First-principles data

With r²SCAN+U, we obtain for CaUSi2O7 (C2) an electron mass (along b) of 6.1 m_e, an electron mass (at 24° from the normal to the ab plane) of 6.8 m_e and an electron mass (at 7° from [10−1]) of 31 m_e.

With r²SCAN+rVV10, we obtain for Sn4SiS6 (Cc, No. 9) an electron mass (at 16° from a) of 0.51 m_e, an electron mass (at 16° from the normal to the ab plane) of 2.8 m_e and an electron mass (along b) of 5.5 m_e.

With r²SCAN+U, we obtain for CdVO3 (Pnma, No. 62) an electron mass (along b) of 1.3 m_e and an electron mass (along c) of 2.9 m_e.

With DFT (r2SCAN), we obtain for LaCuSnSeS2 (Cmcm, No. 63) an electron mass (along a) of 0.59 m_e, an electron mass (along b) of 1.0 m_e and an electron mass (along c) of 2.2 m_e.

Calculations on YHS (P-6m2) with DFT (r2SCAN) yield an electron mass (in the ab plane) of 0.26 m_e and an electron mass (along c) of 0.55 m_e.

Calculations on PdC8O2N2H10I2 (P-1, No. 2) with r²SCAN+rVV10 yield an electron mass (at 2° from [01−1]) of 0.77 m_e and an electron mass (at 8° from [011]) of 9.7 m_e.

With r²SCAN+U, we obtain for PrMnGeO5 (P-1) an electron mass (at 5° from c) of 1.1 m_e and an electron mass (at 22° from b) of 5.2 m_e.

Calculations on Na2SrNpCl8 (P2/m, No. 10) with r²SCAN+rVV10 yield an electron mass (along [101]) of 11 m_e and an electron mass (along b) of 13 m_e.

With DFT (r2SCAN), we obtain for K2PtO2 (Cmc21) an electron mass (along a) of 1.4 m_e, an electron mass (along c) of 6.5 m_e and an electron mass (along b) of 20 m_e.

Calculations on PuSbO4(OH)2 (P-1, No. 2) with DFT (r2SCAN) yield an electron mass (at 11° from c) of 2.4 m_e, an electron mass (at 11° from the normal to the bc plane) of 6.8 m_e and an electron mass (at 23° from b) of 29 m_e.

Calculations on RbCuHF6 (P1, No. 1) with DFT (r2SCAN) yield an electron mass (at 2° from [1−10]) of 30 m_e.

With DFT (r2SCAN), we obtain for KV2AsO8 (C2/m, No. 12) an electron mass (along b) of 1.0 m_e and an electron mass (along a) of 11 m_e.

Calculations on Mg2NiTa2O8 (C2/c, No. 15) with r²SCAN+U yield an electron mass (along c) of 2.5 m_e, an electron mass (along b) of 4.6 m_e and an electron mass (along a) of 29 m_e.

Calculations on C10H18N2O7 (Pc) with r²SCAN+rVV10 yield an electron mass (along c) of 7.6 m_e and an electron mass (along b) of 22 m_e.

Calculations on Sr3ZnSi2 (P21/c, No. 14) with DFT (r2SCAN) yield an electron mass (along b) of 1.2 m_e, an electron mass (at 8° from a) of 2.0 m_e and an electron mass (at 8° from the normal to the ab plane) of 4.9 m_e.

With r²SCAN+rVV10, we obtain for Rb3Mg2US6 (C2/m, No. 12) an electron mass (at 17° from a) of 5.0 m_e, an electron mass (along b) of 6.5 m_e and an electron mass (at 17° from the normal to the ab plane) of 9.0 m_e.

With r²SCAN+rVV10, we obtain for Ba2MnPaS5 (Cmc21, No. 36) an electron mass (along c) of 0.54 m_e, an electron mass (along a) of 0.68 m_e and an electron mass (along b) of 1.4 m_e.

With r²SCAN+rVV10, we obtain for K2HgReCl8 (P2/m, No. 10) an electron mass (along b) of 1.4 m_e and an electron mass (along [101]) of 2.6 m_e.

With DFT (r2SCAN), we obtain for Ag2ScF5 (Pnma) an electron mass (along a) of 0.52 m_e, an electron mass (along b) of 0.54 m_e and an electron mass (along c) of 0.57 m_e.

With DFT (r2SCAN), we obtain for BaYOsO6 (P312, No. 149) an electron mass (in the ab plane) of 3.8 m_e and an electron mass (along c) of 3.3 m_e.

With DFT (r2SCAN), we obtain for BaTe3O7 (P21/c, No. 14) an electron mass (along b) of 1.3 m_e, an electron mass (at 4° from c) of 3.7 m_e and an electron mass (at 4° from the normal to the bc plane) of 9.2 m_e.

With r²SCAN+rVV10, we obtain for Li2SrBr4 (C2/m, No. 12) an electron mass (at 29° from the normal to the ab plane) of 0.36 m_e, an electron mass (along b) of 0.37 m_e and an electron mass (at 6° from [10−1]) of 0.41 m_e.

Calculations on CoZrBr6 (C2/c, No. 15) with r²SCAN+U+rVV10 yield an electron mass (along b) of 3.8 m_e and an electron mass (along a) of 11 m_e.

Calculations on Rb3KIn2Br6 (C2/m, No. 12) with r²SCAN+rVV10 yield an electron mass (along b) of 0.42 m_e, an electron mass (at 22° from the normal to the ab plane) of 0.60 m_e and an electron mass (along [10−1]) of 1.0 m_e.

With DFT (r2SCAN), we obtain for orthorhombic CsMgH3 an electron mass (along a) of 0.38 m_e, an electron mass (along b) of 0.70 m_e and an electron mass (along c) of 0.73 m_e.

Calculations on K2Be(SeO4)2·2H2O (P21/c, No. 14) with DFT (r2SCAN) yield an electron mass (at 13° from c) of 0.68 m_e, an electron mass (along b) of 0.69 m_e and an electron mass (at 13° from the normal to the bc plane) of 0.72 m_e.

With r²SCAN+rVV10, we obtain for Hg2Sb3Br (C2/c, No. 15) an electron mass (at 5° from [101]) of 0.21 m_e, an electron mass (along b) of 0.28 m_e and an electron mass (at 11° from [10−1]) of 1.4 m_e.

With r²SCAN+rVV10, we obtain for CdIn4P4Se (R3m, No. 160) an electron mass (in the ab plane) of 0.086 m_e and an electron mass (along c) of 0.087 m_e.

Calculations on AgTeAt (C2/m) with r²SCAN+rVV10 yield an electron mass (at 6° from c) of 3.4 m_e and an electron mass (across that direction) of 0.11 m_e.

With r²SCAN+rVV10, we obtain for C28H26Si2 (P-1, No. 2) an electron mass (at 14° from a) of 1.6 m_e and an electron mass (at 14° from b) of 6.1 m_e.